Computed values

Crystal	Symmetry	System	Functional	Lowest optical phonon at the zone centre (negative if imaginary) [cm⁻¹]
In3Pd3Pt3Sc2Zr	Imm2, #44	(100) plane strained biaxially by -1%	PET-MAD-S 1.6 (machine-learned potential)	-44.20
Zr3TeSe5	P31m, #157	in the Ti3TeSe5 lattice	r2SCAN+D3(BJ)	85.00
ordered GaTe0.75Se0.25	Pm, #6	-	LDA	44.66
Ti2AgAl3	Cmmm	-	HSE06	116.4